DFT results

CrF2 (Pbcn)
functional: HSE06
free path beyond which half of the heat is carried at 300 K by the Boltzmann equation in HSE06: 7.1 nm
share of the heat-carrying phonons' scattering that is by four-phonon collisions at 300 K by the Boltzmann equation in HSE06: 18.5 %